Calculated properties

At the r2SCAN level, PtSr₂ [Pnnm] shows an electric field gradient V_zz at Sr of 5.19 ×10²¹ V/m², an EFG asymmetry (Sr) of 0.63, a Sr NQCC (absolute value) of 38.3 MHz and a max. NQR freq. (Sr) of 6.17 MHz.

According to r²SCAN+rVV10, Bi₂Sn₂La [Cmcm] has an electric field gradient V_zz at La of 3.06 ×10²¹ V/m², an EFG asymmetry (La) of 0.86, a La NQCC (absolute value) of 15.3 MHz and a max. NQR freq. (La) of 3.01 MHz.